Computed values

At the r2SCAN+rVV10 level, amorphous Si0.35Al0.26Mg0.23B0.16O0.67N0.59 (remark: a learned potential made the glass) shows a S_vib(300 K) of 1.50 k_B per atom and a ZPE of 102 meV/atom.

At the r2SCAN+rVV10 level, amorphous Ag24Se76 (at.%) (remark: a learned potential made the glass) shows a S_vib(300 K) of 5.46 k_B per atom and a ZPE of 21.8 meV/atom.

At the r2SCAN+rVV10 level, amorphous (ZrO2)0.895(Y2O3)0.105 (remark: a learned potential made the glass) shows a S_vib(300 K) of 2.32 k_B per atom and a ZPE of 66.6 meV/atom.

According to r2SCAN+rVV10, amorphous (HfO2)0.947(Y2O3)0.053 (remark: a learned potential made the glass) has a S_vib(300 K) of 2.45 k_B per atom and a ZPE of 66.7 meV/atom.

According to r2SCAN+rVV10, amorphous Al0.62Si0.3Ba0.08O0.91N0.47 (remark: a learned potential made the glass) has a S_vib(300 K) of 1.66 k_B per atom and a ZPE of 94.2 meV/atom.

According to r2SCAN+rVV10, amorphous Si57Y27Al16 oxide (remark: a learned potential made the glass) has a S_vib(300 K) of 1.89 k_B per atom and a ZPE of 91.7 meV/atom.

At the r2SCAN+rVV10 level, amorphous (Al2O3)0.496(P2O5)0.212(SiO2)0.23(La2O3)0.062 (remark: a learned potential made the glass) shows a S_vib(300 K) of 1.76 k_B per atom and a ZPE of 96.1 meV/atom.

At the r2SCAN+rVV10 level, amorphous In2O3–ZnO–SnO2 (35.1 mol% In2O3, 48.6 mol% ZnO, 16.2 mol% SnO2) (remark: a learned potential made the glass) shows a S_vib(300 K) of 2.72 k_B per atom and a ZPE of 59.9 meV/atom.

At the r²SCAN level, amorphous Co64Ta20Hf16 (at.%) (remark: a learned potential made the glass) shows a S_vib(300 K) of 4.17 k_B per atom and a ZPE of 30.3 meV/atom.

At the r2SCAN+rVV10 level, amorphous Si0.94Mg0.06O0.38N1.04 (remark: a learned potential made the glass) shows a S_vib(300 K) of 1.31 k_B per atom and a ZPE of 109 meV/atom.

At the r2SCAN+rVV10 level, amorphous Ge50Te30Se20 (remark: a learned potential made the glass) shows a S_vib(300 K) of 5.20 k_B per atom and a ZPE of 23.1 meV/atom.

At the r2SCAN+rVV10 level, amorphous Se60As40 (remark: a learned potential made the glass) shows a S_vib(300 K) of 5.06 k_B per atom and a ZPE of 26.1 meV/atom.

At the r2SCAN+rVV10 level, amorphous HfO2–SiO2 (69 mol% HfO2, 31 mol% SiO2) (remark: a learned potential made the glass) shows a S_vib(300 K) of 2.23 k_B per atom and a ZPE of 78.9 meV/atom.

According to r2SCAN+rVV10, amorphous (ZnO)0.4(SnO2)0.39(MgO)0.21 (remark: a learned potential made the glass) has a S_vib(300 K) of 2.44 k_B per atom and a ZPE of 65.2 meV/atom.

At the r2SCAN+rVV10 level, amorphous (SnO2)0.708(Ga2O3)0.124(ZnO)0.169 (remark: a learned potential made the glass) shows a S_vib(300 K) of 2.39 k_B per atom and a ZPE of 68.1 meV/atom.

According to r2SCAN+rVV10, amorphous C61Si33H6 (2.788 g/cm3) (remark: a learned potential made the glass) has a S_vib(300 K) of 1.009 k_B per atom and a ZPE of 128 meV/atom.

According to r²SCAN, amorphous Cu62Y38 (at.%) (remark: a learned potential made the glass) has a S_vib(300 K) of 4.83 k_B per atom and a ZPE of 23.7 meV/atom.

According to r2SCAN+rVV10, amorphous Si58H42 (1.776 g/cm3) (remark: a learned potential made the glass) has a S_vib(300 K) of 1.83 k_B per atom and a ZPE of 121 meV/atom.

According to r2SCAN+rVV10, amorphous Si0.9Zr0.1O0.35N1.1 (remark: a learned potential made the glass) has a S_vib(300 K) of 1.36 k_B per atom and a ZPE of 106 meV/atom.

At the r2SCAN+rVV10 level, amorphous (ZrO2)0.667(Bi2O3)0.267(Nb2O5)0.067 (remark: a learned potential made the glass) shows a S_vib(300 K) of 2.73 k_B per atom and a ZPE of 61.2 meV/atom.

According to r2SCAN+rVV10, amorphous (TiO2)0.479(Al2O3)0.198(HfO2)0.323 (remark: a learned potential made the glass) has a S_vib(300 K) of 2.01 k_B per atom and a ZPE of 77.9 meV/atom.

According to r2SCAN+rVV10, amorphous (Ta2O5)0.59(Al2O3)0.28(Bi2O3)0.13 (remark: a learned potential made the glass) has a S_vib(300 K) of 2.39 k_B per atom and a ZPE of 74.0 meV/atom.

At the r²SCAN level, amorphous Fe50Ni25P25 (remark: a learned potential made the glass) shows a S_vib(300 K) of 3.44 k_B per atom and a ZPE of 40.3 meV/atom.

At the r2SCAN+rVV10 level, amorphous Si51Ba31Ge11B7 oxide (remark: a learned potential made the glass) shows a S_vib(300 K) of 2.35 k_B per atom and a ZPE of 87.0 meV/atom.